DFT results

When RhNiCu2 [Pmm2] is calculated with optPBE-vdW, the average DOS within approximately ±0.2 eV of the Fermi level is 1.169 states/eV per atom, the Fermi-surface average of vF is 2.302 10⁵ m/s, the spin polarisation of the electronic states near the Fermi level is -29.77 % and the largest local spin magnetic moment μ_spin is 0.525 Bohr magnetons.
We ran HSE06 on La2Tc3O9 [Imma] and found that its calculated VBM–CBM gap is 2.16 eV.
When LiYS2 [R-3m] is calculated with r²SCAN with spin–orbit coupling, the r2SCAN gap with SOC is 2.36 eV.
We ran r²SCAN-L on NbRu2Ti [Fm-3m] and found that its volume per atom is 15.3 Å3/atom.
When double perovskite Ba2NiWO6 is calculated with r²SCAN, the crystal density is 7.75 g/cc, the E_compound − E_competing phases is -30 meV per atom and the atomisation energy per atom is 6.00 eV per atom.
We ran HSE06 with spin–orbit coupling on hole-type charge carriers in NaGaCl4 [P2_12_12_1] (remark: The holes are so heavy that they may hop rather than move in bands, which the calculation assumes) and found that its Seebeck coefficient at 900 K and a carrier concentration of 1e+18 cm⁻³ is 834 μV K⁻¹, its Seebeck coefficient at 900 K and a carrier concentration of 1e+19 cm⁻³ is 636 μV K⁻¹, its Seebeck coefficient at 900 K and a carrier concentration of 1e+20 cm⁻³ is 438 μV K⁻¹ and its Seebeck coefficient at 900 K and a carrier concentration of 1e+21 cm⁻³ is 241 μV K⁻¹.
We ran HSE06+D3 on CTe2 [Pbcn] and found that its calculated VBM–CBM gap is 1.58 eV.
We ran r²SCAN+rVV10 shifted to the HSE06 gap on C18H12CoN2S2 [P21/c] and found that its long-wavelength index of refraction is 2.13, its high-frequency dielectric constant ε∞ is 4.55, its n at 589 nm is 2.42, its Δn(λ → ∞) is 0.376, its Δn at 589 nm is 0.433 and its direct-transition absorption onset at α = 1 × 10⁴ cm⁻¹ is 2.20 eV.
We ran optPBE-vdW on Ca4TeSeF4 [Cmmm] and found that its lowest zone-centre optic mode frequency (negative when imaginary) is 76.18 1/cm.
When V2CoSi [Ama2] is calculated with r²SCAN with spin–orbit coupling, the spin magnetization μ₀M is 0.23 T.
We ran r²SCAN on LiCuPaS3 [P2_1/m] and found that its Cu NQCC (absolute value) is 1.90 MHz and its highest zero-field quadrupole resonance frequency of the Cu nuclei is 0.985 MHz.
When La2MgZn3Ga4 [P-4m2] is calculated with r²SCAN, the imaginary part of the dielectric constant due to interband transitions at 3 eV is 16 and the imaginary part of the dielectric constant due to interband transitions at 5 eV is 7.6.
When RbNa2VO4 [I-42m] is calculated with r²SCAN, the effective mass of holes in the a–b plane is 5.4 m0 and the hole mass parallel to the c-axis is 13 m0.
When Sc3Au2Zn9 [Immm] is calculated with r²SCAN, the unscreened Drude plasma energy is 4.50 eV, the lowest unscreened intraband plasma energy over electric-field directions is 3.86 eV, the lowest plasmon excitation energy is 12.67 eV, the negative of the ratio of the real to the imaginary part of the permittivity at 633 nm is 0.83, the solar absorptivity of the opaque material is 33 % and the visible transmittance T_vis at a film thickness of 10 nm is 34 %.
We ran GFN1-xTB (tight binding) on B1 TiC (+2% [111] uniaxial strain) and found that its lowest zone-centre optic mode frequency (negative when imaginary) is 368.1 1/cm.
We ran r²SCAN on Hf2CuIn [I4/mmm] and found that its electric field gradient Vzz at Cu is 0.28 ×10²¹ V/m², its EFG asymmetry (Cu) is 0.00, its Cu NQCC (absolute value) is 1.49 MHz, its highest zero-field quadrupole resonance frequency of the Cu nuclei is 0.746 MHz, its electric field gradient Vzz at In is -0.35 ×10²¹ V/m² and its EFG asymmetry (In) is 0.00.
We ran r²SCAN+rVV10 on LiTl2HgBr5 [Cmc2_1] and found that its Tl 6s orbital occupancy per atom is 2.0, its mean energy of the filled thallium 6s states measured from the valence band edge is -3.57 eV, its Tl 6p orbital occupancy per atom is 0.8, its Hg 5d orbital occupancy per atom is 10, its mean energy of the filled mercury 5d states measured from the valence band edge is -6.17 eV and its Br 4p orbital occupancy per atom is 5.5.
We ran LDA on Cs2NaVI6 [P-3m1] (sheared by +1.5% between the [1-100] and [0001] axes) and found that its net magnetic moment μ is 0.20 μB/atom.
When MgMn5Cr(PO4)6 [P1] is calculated with r²SCAN+U, the E_f is -2.41 eV per atom.
We ran r²SCAN on Hf3Zr3AlBi2 [P-62m] and found that its electric field gradient Vzz at Hf is -2.41 ×10²¹ V/m², its EFG asymmetry (Hf) is 0.26, its Hf NQCC (absolute value) is 196 MHz, its highest zero-field quadrupole resonance frequency of the Hf nuclei is 41.8 MHz, its electric field gradient Vzz at Zr is -8.78 ×10²¹ V/m² and its EFG asymmetry (Zr) is 0.51.
When a Pd interstitial in 3C-SiC [F-43m] is calculated with HSE06 (remark: further charges may be stable), the double donor level (2+/+) above Ev is 0.13 eV, the double donor level (2+/+) below Ec is 2.10 eV, the donor level (+/0) above Ev is 0.93 eV and the donor level (+/0) below Ec is 1.30 eV.
We ran r²SCAN on WCo8 [I4/mmm] and found that its crystal density is 10.7 g/cc.
When NiIrGa2 [P4/mmm] is calculated with r²SCAN, the N(EF) is 0.33 per eV per atom.
When KVCl6 [Imm2] is calculated with HSE06, the calculated VBM–CBM gap is 1.82 eV.